LaCuOTe (lanthanum copper oxytelluride) in No. 129 / HSE06 / valence-band N_v*K* at the HSE06 level 1.2 / HSE06 hole effective mass along the lightest direction 0.35 m_e / largest principal hole effective mass (HSE06) 1.99 m_e / smallest HSE06 direct gap between the top two valence bands near the band edge 0.31 eV / assured hole Fermi surface complexity factor (HSE06) 1.2 / assured hole DOS mass m_dh calculated with the HSE06 hybrid functional 0.54 m_e
Ag2ZnGeTe4 in I-4 / HSE06 / valence-band N_v*K* at the HSE06 level 0.9 / HSE06 hole effective mass along the lightest direction 0.22 m_e / largest principal hole effective mass (HSE06) 0.44 m_e / smallest HSE06 direct gap between the top two valence bands near the band edge 0.09 eV / assured hole Fermi surface complexity factor (HSE06) 0.9 / assured hole DOS mass m_dh calculated with the HSE06 hybrid functional 0.31 m_e